Task: estimate the HSE06 + SOC result for the CdS0.8125Se0.1875/MgSe interface, (001) orientation, at the in-plane lattice constant of InP.
Answer: electron barrier from the first layer into the second 1.23 eV, hole barrier from the first layer into the second 0.384 eV, computed first layer's gap 1.90 eV and computed second layer's gap 3.52 eV

Task: estimate the a dielectric-dependent hybrid + SOC result for the PbZrO3/KTaO3 interface, (001) orientation, at the in-plane lattice constant of La0.5Bi0.5Sc0.75In0.25O3 (remark: this method failed a lab check: barrier for electrons).
Answer: electron barrier from the first layer into the second -0.634 eV

Q: What does HSE06 + SOC give for the In0.375Al0.625P/In0.1875Al0.8125As0.5625P0.4375 interface, (001) orientation, at the in-plane lattice constant of GaAs?
A: The electron barrier from the first layer into the second is 0.046 eV, the hole barrier from the first layer into the second is -0.193 eV, the computed first layer's gap is 2.141 eV and the computed second layer's gap is 1.993 eV.

Task: estimate the HSE06 + SOC result for the CdTe/Hg0.5Zn0.0625Mg0.4375Te interface, (110) orientation, at the in-plane lattice constant of CdTe.
Answer: electron barrier from the first layer into the second -0.235 eV, hole barrier from the first layer into the second 0.013 eV, computed first layer's gap 1.266 eV and computed second layer's gap 1.044 eV

Q: What does HSE06 + SOC give for the InAs/In0.75Al0.25As0.9375Sb0.0625 interface, (001) orientation, at the in-plane lattice constant of InAs?
A: The electron barrier from the first layer into the second is 0.313 eV, the hole barrier from the first layer into the second is 0.00612 eV, the computed first layer's gap is 0.300 eV and the computed second layer's gap is 0.619 eV.

Task: estimate the HSE06 + SOC result for the GaAs/In0.3125Al0.6875As0.9375P0.0625 interface, (001) orientation, at the in-plane lattice constant of GaAs.
Answer: electron barrier from the first layer into the second 0.199 eV, hole barrier from the first layer into the second 0.269 eV, computed first layer's gap 1.30 eV and computed second layer's gap 1.77 eV

Task: estimate the HSE06 + SOC result for the Al0.125Ga0.875Sb/In0.125Al0.3125Ga0.5625Sb interface, (001) orientation, at the in-plane lattice constant of GaSb.
Answer: electron barrier from the first layer into the second 0.170 eV, hole barrier from the first layer into the second 0.0290 eV, computed first layer's gap 0.716 eV and computed second layer's gap 0.915 eV

Task: estimate the HSE06 + SOC result for the In0.3125Ga0.6875As0.125Sb0.875/In0.25Al0.75As0.3125Sb0.6875 interface, (001) orientation, at the in-plane lattice constant of GaSb.
Answer: electron barrier from the first layer into the second 0.627 eV, hole barrier from the first layer into the second 0.459 eV, computed first layer's gap 0.333 eV and computed second layer's gap 1.42 eV